In4Pd2LaNa in Amm2 was studied in r2SCAN meta-GGA, where its Drude plasma energy ħΩ_p equals 3.63 eV, its rms band velocity at the Fermi level equals 5.69 ×10⁵ m/s, its electrical resistivity times electron MFP equals 22.6 ×10⁻¹⁶ Ω m², its minimum plasma energy ħω_p equals 3.43 eV, its max. plasma freq. equals 3.86 eV and its resistivity–mean free path product along the best axis equals 19.3 ×10⁻¹⁶ Ω m².
TaCoTe2 in P3m1 was studied in r2SCAN + SOC, where its Eg (r2SCAN+SOC) equals 0.40 eV.
Within HSE06 hybrid DFT, CsHF in C2/m is found to have a calculated minimum direct band gap of 7.398 eV.
CrTaB in Pnma was studied in r2SCAN meta-GGA, where its elastic tensor component C11 equals 539 GPa, its elastic tensor component C12 equals 225 GPa, its elastic tensor component C13 equals 126 GPa, its elastic tensor component C22 equals 474 GPa, its elastic tensor component C23 equals 173 GPa and its elastic tensor component C33 equals 564 GPa.